DFT results

r²SCAN gives tetragonal CaCo2P2 in #139 a unscreened plasma energy of free electrons of 4.40 eV, a least unscreened plasma energy over polarisations of 4.14 eV, a lowest plasmon of 18.47 eV, a sunlight absorbed by an opaque piece of 49 %, a daylight through a 10 nm film of 31 % and a width of hyperbolic range of 0.00 eV. PBEsol predicts that Mg3MnO4 in Cmmm (on the lattice of Mg3CuO4) has a largest spin moment on one atom of 4.172 μB. r²SCAN gives orthorhombic ScMoNi6 in #25 a width of hyperbolic range of 0.00 eV and a mean interband ε2 from 800 to 2500 nm of 53. r²SCAN predicts that tetragonal Mg2NiAu in #123 has an absorption of a small sphere in water (400 to 700 nm) of 15 μm²/μm³ and an absorption of a small sphere in water (700 to 1350 nm) of 3.8 μm²/μm³. r²SCAN predicts that monoclinic Sr6Pd5O15 in #5 has a mean Bader charge (Sr) of 1.64 e, a mean Bader charge (Pd) of 1.25 e and a mean Bader charge (O) of -1.07 e. r²SCAN gives monoclinic Sc6PdAl3 in #11 a mean Bader basin volume (Sc) of 13.5 Å³, a mean Bader basin volume (Pd) of 31.1 Å³ and a mean Bader basin volume (Al) of 29.7 Å³. r2SCAN with HSE06 band edges gives Ge on P's site in hexagonal Li3P in P63/mmc a transition level above valence band (0/-1) of 0.84 eV and a transition level below conduction band (0/-1) of 0.46 eV. r²SCAN gives tetragonal Ba2CoPdN in #123 a mean Bader charge (Ba) of 1.23 e, a mean Bader charge (Co) of 0.22 e, a mean Bader charge (Pd) of -1.16 e and a mean Bader charge (N) of -1.51 e. r²SCAN gives orthorhombic Y4AgAu3Te2 in #44 a volume of 26.7 Å³/atom. r2SCAN with spin–orbit coupling predicts that MoMnIrSi in F-43m has an orbital moments (spins along a, Mo) of 0.031 μB, an orbital moments (spins along a, Mn) of 0.047 μB and an orbital moments (spins along a, Ir) of -0.020 μB. r²SCAN gives rhombohedral SrCaMg2Au4 in #166 a bulk modulus of 51 GPa. r²SCAN predicts that orthorhombic Y2CoPt in #38 has a sizes of spin moments (with spin-orbit coupling, Co) of 1.65 μB.